Simulation summary

YRuF6 (C2/m); HSE06 hybrid DFT; maximum absolute site-projected moment within Ru spheres 0.65 μB
NiAs-type magnesium telluride (P63/mmc), (11-24) face, top layer MgTe, then MgTe, from the bulk band edges; HSE06 hybrid DFT; surface electron affinity χ 3.68 eV